Computed values

In4Al3NP6 (R3m) / PBEsol / frequency of the lowest Γ-point optical mode (negative values denote imaginary frequencies): -46.85 cm⁻¹
MgV2ZrO6 (#146), alternating spin-up and spin-down (0001) planes / r2SCAN (remark: doubtful: the run may have ended in a false, metastable or unconverged electronic or spin state) / total magnetic moment per atom: 0.01 μB per atom
ordered Hf0.5Zr0.5WSi2 (#6) / PBEsol / Θ_D (elastic): 436.4 K
BaMg3In9 (#12) / r2SCAN / CIELAB lightness L*: 91 / redness (a*): 0.00 / colour coordinate b*: -1 / CIE 1976 a,b chroma: 2
ordered MgS0.8Te0.2 (#119), under biaxial strain of +2.25% in the (001) plane, other dimensions fixed / HSE06 / computed lowest direct bandgap: 2.777 eV / strain energy per atom: 8.708 meV per atom / average in-plane normal stress (+ tensile, − compressive): 2.415 GPa
CdSnAsP (#24), Al atom occupying a Sn lattice site (Al_{Sn}) / r2SCAN+rVV10 with HSE06 band edges / transition level ε(0/-1) measured from the VBM: 0.03 eV / transition level ε(0/-1) measured down from the CBM: 0.72 eV
In(001) (I4/mmm)/Pd2Ge(10-11) (P-62m) interface, coincidence cell 2 / r2SCAN+rVV10 / work of separation (WoS): 2.23 J/m2 / shortest interatomic distance across the interface: 2.69 angstrom / contact potential difference Φ(In) − Φ(Pd2Ge): -0.431 eV
MgPTe3 (#12), mobile holes (h⁺) / r2SCAN + spin-orbit coupling (remark: The undoped crystal's own electrons and holes change the coefficient by 10 μV/K or more up to 10¹⁸ per cm³ at 900 K, and the second set's often at heavier doping and lower temperature too. Those values hang on the gap, and on giving electrons and holes the same relaxation time. r2SCAN usually makes a gap too narrow. HSE06 gives these bands a gap of 1.44 eV) / max. power factor/τ (T = 300 K): 11 ×10¹⁰ W/(m K² s) / max. power factor/τ (T = 600 K): 24 ×10¹⁰ W/(m K² s) / max. power factor/τ (T = 900 K): 30 ×10¹⁰ W/(m K² s)
La2PtAuAl6 (P4mm) / r2SCAN / interband contribution to ε_2 at 0.5 eV: 36 / interband contribution to ε_2 at 0.75 eV: 49 / interband contribution to ε_2 at 1 eV: 33 / interband contribution to ε_2 at 1.25 eV: 28 / interband contribution to ε_2 at 1.5 eV: 31 / interband contribution to ε_2 at 2 eV: 21
Hg3BeTe4 (I-42m), at 300 K / r2SCAN+rVV10 / lattice thermal conductivity κ_L: 0.66 W/m·K / isotopically pure κ_ph: 0.66 W/m·K / lattice thermal conductivity κ_L for 100 nm grains: 0.44 W/m·K / lattice thermal diffusivity α_L: 0.52 mm²/s / constant-volume volumetric heat capacity ρc_v: 1.27 MJ/(m³ K) / heat-capacity-weighted phonon–phonon linewidth in per cent of frequency: 6.6
Si2N2O (#36), O-on-N antisite defect next to an O-on-N antisite defect (O_{N}–O_{N}) / HSE06 / association energy for E_F at the VBM (energy cost of separating the pair): -0.86 eV
GaAl4Sb5 (Imm2), Al vacancy, site 4d at 0 0.4 0.0, in the growth that favours it most / r2SCAN+rVV10 with HSE06 band edges (remark: further charges may be stable) / charge-state +1 formation energy (E_F at the VB maximum): 2.19 eV / charge-state 0 formation energy (E_F at the VB maximum): 2.64 eV / charge-state -1 formation energy (E_F at the VB maximum): 2.87 eV / charge-state -2 formation energy (E_F at the VB maximum): 3.62 eV / charge-state -3 formation energy (E_F at the VB maximum): 4.46 eV